crystal; symmetry; system; method; result
Sc2Ni4Al3; Cmce; -; r2SCAN; "unscreened Drude plasma frequency ħω_p 3.57 eV; lowest principal unscreened plasma frequency 3.02 eV; energy of the lowest-lying plasmon 15.13 eV; localised surface plasmon Q factor (−ε1/ε2) for 633 nm light 0.30; solar absorptivity of the opaque material 38 %; visible light transmittance of a 10 nm film 29 %"
CsBePaS4; P21/m; -; HSE06; "calculated direct band gap 2.05 eV; calculated band-gap energy (incl. SOC) 1.85 eV; calculated Eg^dir (with SOC) 1.85 eV"
Zn4Mn12CN3; P4/mmm; -; r2SCAN; "electric field gradient Vzz at C -0.11 ×10²¹ V/m²; ηQ(C) 0.00"
Pd3IrY3; R-3; -; r2SCAN; volume per atom 20.4 Å³/atom
CuNi; P-6m2; on the lattice of PdCu; SCAN; net magnetic moment μ 0.36 Bohr magnetons per atom
Ga2BaGe2O8; P2_1/c; N replacing O, site 4e at 0.01 0.08 0.3; r2SCAN with HSE06 band edges; "acceptor ionization energy (0/-1) 3.21 eV; (0/-1) charge transition level below the CBM 2.11 eV"
YSbSe3; P2_1/m; -; r2SCAN+rVV10 and r2SCAN; mean energy of the longitudinal polar phonons 24 meV
Mg4Se3S; Pmn2_1; F replacing Se, site 4b at 0.25 0.33 0.12, in the growth that favours it most; r2SCAN+rVV10 with HSE06 band edges; E_form (EF at midgap) 0.99 eV